Simulation summary

Formula & Space group & System & Theory & Remark & Result & expt. \\
\hline
Mg4RuIrSn2 & P-6m2 & - & r²SCAN & - & formation energy -0.31 eV/atom & - \\
LiTl₂AlF₆ & Fm3̄m & - & r2SCAN shifted to the HSE06 gap & - & onset of direct absorption at 10 per μm 5.61 eV; direct absorption at 589 nm 0.00 per μm; efficiency of an ideal solar cell 0.5 μm thick by direct absorption 0.0 % & - \\
NH₄Li(H₂PO₄)₂ & P2₁/c & - & r2SCAN+rVV10 & - & nearest neighbours (O–H) 0.99 Å; nearest neighbours (N–H) 1.02 Å; nearest neighbours (P–O) 1.51 Å; nearest neighbours (Li–O) 1.91 Å & - \\
Al₂SbAs & P6̄m2 & - & BEEF-vdW & - & formation energy -0.04 eV/atom & - \\
Ni9RhPt2 & P4/mmm & - & r²SCAN & - & volume 11.8 Å³/atom & - \\
La₂GaTe & Cmcm & - & r2SCAN+rVV10 & - & elastic constant (C44) 19.8 GPa; elastic constant (C55) 66.4 GPa; elastic constant (C66) 21.0 GPa & - \\
MnSnSb₂O₈ & Cmmm & - & r2SCAN+U & - & sizes of spin moments (with spin-orbit coupling, Mn) 4.18 μB & - \\
MgNb2Rh2 & P4/mbm & - & r²SCAN & - & plasma frequency 3.58 eV; rms Fermi velocity 3.55 ×10⁵ m/s; resistivity times mean free path 14.7 ×10⁻¹⁶ Ω m²; lowest plasma frequency 3.06 eV; highest plasma frequency 4.44 eV; resistivity times mean free path along best axis 9.60 ×10⁻¹⁶ Ω m² & - \\
ScZrPt₆ & P4/mmm & - & r²SCAN & - & absorption of a small sphere in water (400 to 700 nm) 6.7 μm²/μm³; absorption of a small sphere in water (700 to 1350 nm) 2.5 μm²/μm³ & - \\
film of cubic C(110) on orthorhombic Sc₂Se₃(001) & - & - & r2SCAN+rVV10 & - & shortest distance across 2.01 Å & - \\
ruthenium disulfide (RuS₂) & Pnnm & evaluated at temperature T = 300 K & r²SCAN & - & lattice thermal conductivity within one 100 nm grain (a) 16 W/(m K); lattice thermal conductivity within one 100 nm grain (b) 17 W/(m K); lattice thermal conductivity within one 100 nm grain (c) 24 W/(m K) & - \\
antiperovskite Ca₃SnO & Pm3̄m & (110)-plane biaxial strain: -1.5% & WC & - & calculated band gap 0.00 eV & - \\
Ba₂Ca₂BiSbN & I4mm & - & r2SCAN+rVV10 & - & shear modulus 22.0 GPa; Young's modulus 56.0 GPa; Poisson ratio 0.27; density 5.33 g/cm³; hydrostatic bulk modulus 41.0 GPa; universal anisotropy index 0.96 & - \\
Ag3Cu2 & P4/mmm & Cd substituting for Ag (next to 12 Ag), 1 in 24 & vdW-DF2 & - & density of states within about 0.4 eV of the Fermi level 0.279 states/eV per atom & - \\
amorphous Al–Si–O–N (26.4 at.% Al, 16.2 at.% Si, 28.7 at.% O and 28.7 at.% N) & - & - & r2SCAN+rVV10 & a learned potential made the glass; this method failed its lab check; its conductivities tend to be low & Allen-Feldman thermal conductivity (100 K) 0.524 W/(m K); Allen-Feldman thermal conductivity (150 K) 0.842 W/(m K); Allen-Feldman thermal conductivity (200 K) 1.08 W/(m K); Allen-Feldman thermal conductivity (250 K) 1.27 W/(m K); Allen-Feldman thermal conductivity (400 K) 1.58 W/(m K); Allen-Feldman thermal conductivity (500 K) 1.68 W/(m K) & - \\
HfZrGa₆ & P4/mmm & neutral vacant gallium site (Va_Ga) (next to 8 Ga and 4 Hf), calculated in a cell of 32 atoms & r²SCAN & - & density of states within about 0.4 eV of the Fermi level 0.331 states/eV per atom & - \\
CsLiSr2I6 & R3 & - & r2SCAN+rVV10 & - & energy above hull 79 meV/atom; cohesive energy 3.24 eV/atom; density 3.97 g/cm³; formation energy with spin-orbit coupling -1.727 eV/atom & - \\
ScAuIn₂ & P4/mmm & - & r²SCAN & - & electrons per atom (filled shells, In 5p) 2.3; band centre from the Fermi level (filled shells, In 5p) -3.34 eV & - \\
U₂Ta₃Ge₄ & Pnma & - & r²SCAN & - & sizes of spin moments (with spin-orbit coupling, U) 1.99 μB & - \\
InAlO₂ & Pna2₁ & - & G0W0 with spin-orbit coupling & - & calculated band gap 2.82 eV & - \\
TeSe2 & R-3m & - & r2SCAN+rVV10 & has imaginary modes & most imaginary phonon frequency -15 cm-1; highest phonon frequency 228 cm-1 & - \\
FeIr₄Zn₂Ge & P4/mmm & - & r2SCAN with spin–orbit coupling & - & orbital moments (spins along a, Ir) 0.010 μB & - \\
LaBiCu₂O₂S₂ & P4mm & - & r2SCAN shifted to the HSE06 gap & - & calculated onset above band gap 0.04 eV; onset of direct absorption at 10 per μm 2.78 eV; direct absorption at 589 nm 3.6 per μm; efficiency of an ideal solar cell 0.5 μm thick by direct absorption 30.2 % & - \\
film of hexagonal Hf(0001) on orthorhombic AlInN₂(110) [wurtzite (10-10)], fit 2 & - & - & r2SCAN+rVV10 & this method failed a lab check: work of separation & work of separation 3.69 J/m² & - \\
Sr3Ag2Zn9 & Immm & - & r²SCAN & - & states at the Fermi level per eV per atom of its element (Sr 4d) 0.66; states at the Fermi level per eV per atom of its element (Ag 4d) 0.037; states at the Fermi level per eV per atom of its element (Zn 3d) 0.006 & - \\
Ba₄Nb₃O₁₂ & P6₃mc & - & r²SCAN & - & percent change of axes for 1 percent of volume (a) 0.28; percent change of axes for 1 percent of volume (c) 0.43 & - \\
SrY3S4 & Cmmm & - & r²SCAN & - & wavelength (dip in reflectance) 420 nm; reflectance (dip in reflectance) 3 % & - \\
dreyerite (bismuth vanadate) & - & - & r2SCAN+rVV10 & - & lattice constant a 7.271 Å; lattice constant c 6.434 Å & a = 7.303 Å (dreyerite, zircon type, single crystal, X-ray diffraction) \\
VMoCo6 & P4/mmm & - & r2SCAN with spin–orbit coupling & - & magnetic hardness parameter 0.61; bound on the energy product 27 kJ/m³; spin magnetisation 0.37 T & - \\
Y₂ScAg & P4mm & - & r²SCAN & - & density 5.140 g/cm³; mean distance to the nearest neighbour 3.122 Å; lattice constant a 3.480 Å; lattice constant c 8.818 Å; mean distance from the Ag site to its 12 nearest neighbours 3.194 Å & - \\
Ag₃MoO₃F₃ & R3 & - & r²SCAN & - & refractive indices for light polarised (across c) 2.177; refractive indices for light polarised (along c) 1.913 & - \\
corundum-type thulium(III) sulfide & - & - & r²SCAN & 4f moments left out & magnetic moment 0.00 μB/atom & - \\